Formula  Space group  Method  Result
4H-lead diiodide  P6$_{3}$mc, hexagonal  r2SCAN+rVV10  unit cell volume (6 atoms) 254.5 Å³
Au4In4Te7Se  Cm  MACE-MPA-0+D3(BJ) (machine-learned potential)  volume of the conventional unit cell 1040 Å³; number of formula units Z 2
PdOsAs  F$\bar{4}$3m, cubic  PBEsol  unit cell volume 188.5 Å³; number of atoms in the cell 12; volume per atom 15.71 Å³
YPdAl11  C2/m  r2SCAN  unit cell volume 440.4 Å³; number of atoms in the cell 26
Ga2AlInO6  R3  PBE  conventional cell volume (hexagonal axes) 314.2 Å³; number of formula units Z 3; volume per atom 10.47 Å³
Mo$_{5}$Ta$_{3}$  Im$\bar{3}$m, cubic  r2SCAN  cell volume (16 atoms) 261.6 Å³; volume per atom 16.35 Å³
Pd$_{2}$Nb  I4/mmm, tetragonal  PBEsol  unit cell volume (6 atoms) 93.44 Å³
Ga$_{2}$InN$_{3}$  Cm, monoclinic  GFN1-xTB (tight binding)  volume of the conventional unit cell (Z = 4) 342.0 Å³
Li2LaO2(OH)  P21/m  HSE06  unit cell volume (Z = 2) 175.4 Å³
TiWRuAg  P4mm  PBEsol  conventional cell volume (4 atoms) 62.24 Å³
NiTbC$_{2}$  Amm2, orthorhombic  SevenNet-0 (machine-learned potential)  cell volume V 98.62 Å³; number of formula units Z 2
1T-palladium diselenide  P$\bar{3}$m1, trigonal  rev-vdW-DF2  unit cell volume (Z = 1) 61.47 Å³
AlGaNa$_{2}$Te$_{4}$  I$\bar{4}$, tetragonal  r2SCAN+rVV10  unit-cell volume 526.1 Å³; number of formula units Z 2; volume per atom 32.88 Å³
Sn$_{2}$PbTe$_{3}$  P$\bar{3}$m1, trigonal  r2SCAN  conventional cell volume (6 atoms) 199.1 Å³
SnCuO$_{2}$  P6$_{3}$/mmc, hexagonal  r2SCAN  cell volume (8 atoms) 102.4 Å³
KSbBF$_{7}$  P3, trigonal  PBE  cell volume V 207.1 Å³; number of atoms in the cell 10